Calculated properties

formula & symmetry & theory & cell volume V [Å³] & number of atoms in the cell \\
\hline
HfZrSn$_2$S$_8$ & P2/m & r2SCAN+D3(BJ) & 275.2 & 12 \\